Computed values

[DFT (r2SCAN)] SrGa2 (P6/mmm), +3% uniaxial strain along [1-100] (remark: without LO-TO splitting): ω_max(Γ) = 214 cm^-1
[r2SCAN+rVV10] CsRb2PuBr5 (Immm): E_f = -1.90 eV per atom
[hybrid DFT (HSE06)] Bi2CoPdO6 (P21/c, #14): high-frequency dielectric constant = 8.02, optical index n = 2.83, optical birefringence = 0.125, sub-gap reflectivity R = 0.229, electronic polarizability αe = 20.6 Å³ per formula unit
[MACE-MPA-0 (machine-learned potential)] RuCuZnSn (F-43m, #216): C11 = 134.8 GPa, C12 = 137.2 GPa, C44 = 55.96 GPa
[r2SCAN+rVV10] SnGe3O4 (P1), +2.25% biaxial strain in the (001) plane, other dimensions held: mean nearest-neighbour distance = 1.943 Å, shortest Ge–X distance (X in the first shell) = 1.901 Å, first-shell Ge bond distance (max.) = 1.960 Å
[DFT (r2SCAN)] LuHS (P-6m2, #187): average partial charge on lutetium by Bader partitioning = 1.92 e, average partial charge on hydrogen by Bader partitioning = -0.61 e, average partial charge on sulfur by Bader partitioning = -1.31 e
[DFT (r2SCAN)] HfRuRhGa (F-43m, #216), (001)-plane biaxial strain: +3%: lowest ω_opt(Γ) (< 0 if imaginary) = 152.5 cm^-1
[DFT (r2SCAN)] FeRuAlSi (F-43m, #216): plasma frequency = 4.83 eV, root-mean-square Fermi velocity = 4.14 ×10⁵ m/s, ρλ = 10.5 ×10⁻¹⁶ Ω m²
[DFT-PBEsol] Pb4MgS5 (R-3m, #166), using the Pb4CdS5 cell parameters (remark: without LO-TO splitting): ω_max(Γ) = 270 cm^-1
[r2SCAN+U] Na3Fe2PdO6 (C2/m): computed band gap = 1.36 eV
[DFT (r2SCAN)] La3Ni2As2N3 (I4/mmm, #139): ε1 at 633 nm = 8.1, dielectric loss factor ε″ at 633 nm wavelength = 9.0
[r2SCAN+rVV10] Ca2HgCl6 (C2/m, #12): computed band gap = 2.92 eV
[r2SCAN+rVV10] Cs3U3SnSe8 (R-3m): V/N = 35.0 A^3/atom
[r2SCAN+rVV10] PdPt5Te12 (C2/m, #12): E_f = -0.40 eV per atom
[DFT (r2SCAN)] Mg2PtAg (Fm-3m, #225): total e–ph coupling constant = 0.25, Σλ_ν/λ for the three lowest phonon branches (ν = 1–3) = 52 %, SC transition temperature (Tc) = 0.00 K, anisotropic superconducting transition temperature = 0.00 K, phonon-enhanced Sommerfeld coefficient = 3.5 mJ/(K² mol of formula units), D(EF) including both spins = 0.30 per eV per atom
[DFT (r2SCAN)] SrMn2P2 (I4/mmm, #139): TCW = -3390 K
[r2SCAN+U] brownmillerite Sr2MnGaO5: total magnetic moment per atom = 0.00 μB/atom
[SCAN] AgPd(IO3)3 (P-1, #2): computed lowest direct bandgap = 1.97 eV
[DFT (r2SCAN)] Zr3Ir2PtZn3 (P-62m, #189): average interband dielectric loss factor ε″ over the 800–2500 nm band = 41
[DFT (r2SCAN)] YCoSn (Pnma, #62): V/N = 21.1 A^3/atom
[r2SCAN + SOC] ScF3 (Pm-3m, #221), conduction electrons: maximum PF/τ at 300 K = 40 ×10¹⁰ W/(m K² s), maximum PF/τ at 600 K = 73 ×10¹⁰ W/(m K² s), maximum PF/τ at 900 K = 94 ×10¹⁰ W/(m K² s)
[hybrid DFT (HSE06)] CaScH5 (C2/c, #15): computed band gap = 2.13 eV
[r2SCAN+rVV10] AlGaAs2(100) [zincblende (110)]/MgO(100) stack: work of separation W_sep = 0.559 J/m², shortest distance across the interface = 1.89 Å, interface dipole potential = 2.39 eV
[DFT (r2SCAN)] Rh3Zn2Sn (P-3m1, #164): shear elastic modulus = 81.7 GPa, Young's modulus E = 215 GPa, Poisson's coefficient ν = 0.31, density = 10.7 g/cm3, bulk modulus (K) = 191 GPa, universal anisotropic index = 0.26
[r2SCAN+rVV10] C12H10Cl2CsN2O4 (P-1, #2): Vzz(Cs) = 4.12 ×10²¹ V/m², η of the EFG at Cs = 0.67, Cs quadrupolar coupling magnitude = 0.341 MHz, Cs NQR frequency ν_NQR (highest line) = 0.070 MHz
[DFT (r2SCAN)] InAl3(BO3)4 (R32, #155): high-frequency dielectric constant = 3.18, ionic dielectric constant = 5.95, optical index n = 1.78, optical birefringence = 0.092, sub-gap reflectivity R = 0.079, electronic polarizability αe = 17.7 Å³ per formula unit
[DFT (r2SCAN)] Ca4Ag3Ge (R-3m, #166): Ca–Ag nearest-neighbor distance = 3.10 Å, Ca–Ge nearest-neighbor distance = 3.13 Å
[DFT-PBEsol] FeCoCd (P3m1): total magnetic moment per atom = 1.28 μB/atom
[r2SCAN with HSE06 band edges] GaP(110) contacted by VSi2 (remark: this method failed a lab check: a barrier's change between two contacts on one III–V crystal; this method failed a lab check: a barrier's change between two nitrides or other such compounds on Si or Ge): n-type Schottky barrier height = 1.43 eV, p-type Schottky barrier height = 0.81 eV
[DFT (r2SCAN)] Al4C2SSe (I-4, #82): harmonic mean of the directional hole effective masses = 0.465 m_e, modulus of rigidity (Hill average) = 71.88 GPa, E_VRH = 178.8 GPa, C11 = 181.9 GPa, C12 = 79.36 GPa
[r2SCAN+rVV10] Cs4CeY3Se8 (R-3m, #166): E_hull = 4 meV per atom, cohesive energy (E_coh) = 4.67 eV per atom, density = 4.98 g/cm3
[SG4] MgCd4Te5 (R3m, #160), (11-20) facet, slab thickness = 9.2 Å: surface electron affinity = 3.66 eV